Simulation summary

Within HSE06 hybrid DFT, Hf1 O8 Pb1 V2 (No. 164) is found to have a calculated minimum direct band gap of 4.71 eV, a calculated SOC-corrected band gap of 4.44 eV and a calculated minimum direct band gap with spin-orbit coupling of 4.56 eV.
Within SCAN+rVV10, Co6 Fe1 Ga4 Mn1 (No. 65) (1/1 superlattice) (remark: doubtful: it includes the strain energy of another functional's geometry) is found to have an enthalpy of formation of -0.26 eV/atom.
Within r2SCAN meta-GGA, Co1 Ga1 Mg2 Sr1 (No. 123) is found to have an imaginary dielectric function ε_2 (interband only) at 3 eV of 16 and an imaginary dielectric function ε_2 (interband only) at 5 eV of 5.1.
Within r2SCAN meta-GGA, Cu3 F12 Rb2 Sr1 (No. 12) is found to have a total magnetic moment per atom of 0.08 Bohr magnetons per atom.
Within r2SCAN shifted to the HSE06 gap, RbAcW2O8 (C2/m) is found to have an E_onset (direct absorption, α = 1/μm) of 5.39 eV, a calculated absorption edge offset above E_g of 0.11 eV, an E_onset (direct absorption, α = 10/μm) of 5.57 eV, a linear absorption coefficient (direct transitions, 589 nm) of 0.00 per μm and an ideal solar conversion efficiency of a 0.5 micron thick PV cell without phonon-assisted absorption of 0.0 %.
Within r2SCAN meta-GGA, Co1 H6 K2 Li1 (No. 164) (T = 300 K) is found to have a cutoff frequency for 50% of the phonon heat transport of 74 cm^-1 and a cutoff frequency for 90% of the phonon heat transport of 173 cm^-1.
Within r2SCAN meta-GGA, Ga4 In2 Sn1 (No. 65) is found to have a DOS at E_F with SOC of 0.41 per eV per atom.
RbKScF5 (Pmmm) was studied in DFT (PBEsol), where its calculated energy gap equals 6.45 eV.
Cl6 Ge1 Mn2 (No. 12) (spiral order, spins rotating in 90° steps) was studied in rVV10, where its mean nearest-neighbour distance equals 2.566 Å.
Within r2SCAN meta-GGA, Ag1 Al8 Sc2 (No. 123) is found to have a reflectance dip wavelength of 670 nm and a reflectivity at the bottom of the spectral dip of 53 %.
Ca3Al2O6 (R-3) was studied in r2SCAN meta-GGA, where its enthalpy of formation equals -3.23 eV/atom. Experiment gives Ca3Al2O6 (Pa-3) a formation enthalpy of -861 kcal/mol (298 K).
Within r2SCAN meta-GGA, interstitial P in Co7Ni3 (Amm2) (remark: with the framework broken) is found to have a binding energy of a single interstitial P atom of -1.70 eV.